Calculated properties

We ran HSE06 on Rb2Zr(AsO4)2 (P-3) and found that its calculated direct gap Eg^dir is 6.16 eV and its calculated band-gap energy (incl. SOC) is 6.13 eV.

When Nd2MgTiO6 (P21/c) is calculated with HSE06 (remark: 4f levels left out), the calculated direct gap Eg^dir is 5.12 eV.

When CaAgAs (P63mc) is calculated with HSE06, the calculated direct gap Eg^dir is 0.52 eV, the calculated band-gap energy (incl. SOC) is 0.46 eV and the calculated smallest direct gap including spin–orbit coupling (SOC) is 0.46 eV.

We ran HSE06 on AgZn2AlO4 (I-42m) and found that its calculated direct gap Eg^dir is 2.43 eV.

We ran HSE06 on Ba2P6O17 (P21/c) and found that its calculated direct gap Eg^dir is 7.12 eV and its calculated band-gap energy (incl. SOC) is 7.07 eV.

When K2Cd2PuTe4 (C2/m) is calculated with HSE06, the calculated direct gap Eg^dir is 0.47 eV.

When CaYSe2F (P4/nmm) is calculated with HSE06, the calculated direct gap Eg^dir is 0.64 eV, the calculated band-gap energy (incl. SOC) is 0.48 eV and the calculated smallest direct gap including spin–orbit coupling (SOC) is 0.52 eV.

When InGeS3 (P-31m) is calculated with HSE06, the calculated direct gap Eg^dir is 2.65 eV and the calculated band-gap energy (incl. SOC) is 1.91 eV.